compound & space group & functional & result \\
\hline
C12 Hg1 Li1 & P6/mmm, hexagonal & DFT (PBEsol) & volume of the unit cell 167.9 Å³; number of formula units Z 1 \\
As1 Ga3 N1 Sb1 & Imm2, orthorhombic & DFT (PBEsol) & volume of the unit cell 239.4 Å³; number of atoms in the cell 12 \\
B1 ThC & - & PET-OMATPES (a learned potential that was trained on r²SCAN), at its own relaxed structure and not DFT's & volume of the unit cell 154.3 Å³; number of atoms in the cell 8; volume per atom 19.29 Å³ \\
Ga1 Hg1 I1 & P3m1, trigonal & vdW-DF-cx & volume of the unit cell (Z = 1) 92.51 Å³ \\
Al3 As1 N1 P1 & P3m1, trigonal & PET-OMAD-S+D3(BJ) (machine-learned potential) & volume of the unit cell 102.6 Å³; number of atoms in the cell 6; volume per atom 17.10 Å³ \\
ZnAg & C2/m & PET-MAD-S 1.6 (machine-learned potential) & volume of the unit cell 124.7 Å³; number of atoms in the cell 8 \\
Mn1 Nb5 Pt4 & P4/mmm, tetragonal & DFT (PBEsol) & volume of the unit cell (10 atoms) 155.4 Å³ \\
Sr3Ru2CrO9 & Cmcm & PBE+U & volume of the unit cell 757.2 Å³; number of formula units Z 4 \\
Mo1 Ti3 & Imma, orthorhombic & DFT (PBEsol) & volume of the unit cell 253.3 Å³; number of atoms in the cell 16 \\
NbCr2Ga & Ama2 & DFT (PBEsol) & volume of the unit cell (Z = 4) 214.7 Å³ \\
Rh7Co & I4/mmm & MACE-MPA-0 (machine-learned potential) & volume of the unit cell 223.0 Å³; number of formula units Z 2 \\
Nb2Au & P4/nmm & HSE06 hybrid DFT & volume of the unit cell 105.9 Å³; number of atoms in the cell 6; volume per atom 17.65 Å³ \\
BaCoInO4 & P21/m & r²SCAN+U & volume of the unit cell (28 atoms) 445.5 Å³ \\
AlB2-type ZrB2 & P6/mmm & rev-vdW-DF2 & volume of the unit cell 30.71 Å³; number of atoms in the cell 3 \\
CuBiO2 & R-3m & SevenNet-l3i5 (machine-learned potential) & volume of the unit cell (hexagonal axes) 164.2 Å³; number of formula units Z 3 \\
Cu1 Ni1 & P-6m2, hexagonal & DFT (PBEsol) & volume of the unit cell 21.53 Å³; number of atoms in the cell 2 \\
NbMoSi4 & C2/m & HSE06 hybrid DFT & volume of the unit cell (Z = 2) 166.3 Å³ \\
N2 Ta1 V1 & Amm2, orthorhombic & r2SCAN meta-GGA & volume of the unit cell 156.4 Å³; number of atoms in the cell 16; volume per atom 9.778 Å³ \\
Er2 Hf1 S5 & C2/m, monoclinic & r2SCAN meta-GGA & volume of the unit cell 401.6 Å³; number of formula units Z 2 \\
Al1 La2 Si2 & Pbam, orthorhombic & r2SCAN meta-GGA & volume of the unit cell 483.4 Å³; number of formula units Z 4 \\
In2 Mo1 O6 & P42/mnm, tetragonal & r2SCAN meta-GGA & volume of the unit cell 221.4 Å³; number of formula units Z 2 \\
Au2 Tm1 & I4/mmm, tetragonal & rev-vdW-DF2 & volume of the unit cell (6 atoms) 120.1 Å³; volume per atom 20.02 Å³ \\
C1 N2 Nb2 V1 & P-6m2, hexagonal & DFT (PBEsol) & volume of the unit cell 60.77 Å³; number of atoms in the cell 6 \\
Mn1 Ni1 S4 & C2/m, monoclinic & r²SCAN+rVV10 & volume of the unit cell (12 atoms) 205.2 Å³; volume per atom 17.10 Å³ \\